Compound & Symmetry & Method & Other spins edge below the valence band top [eV] & Other spins edge above the conduction band bottom [eV] \\
\hline
Cr2TiO5 & Cmcm & r2SCAN+U & 1.97 & 0.08 \\
Rb$_2$BaNpS$_4$ & P2/m & r2SCAN+rVV10 & 0.61 & 0.92 \\
K$_2$Mn$_3$(SO$_4$)$_3$(OH)$_2$·2H$_2$O & Cmc2$_1$ & r2SCAN+U & 0.05 & 0.12 \\
Cs2CoCrS4 & Fddd & r2SCAN+rVV10 & 0.78 & 1.16 \\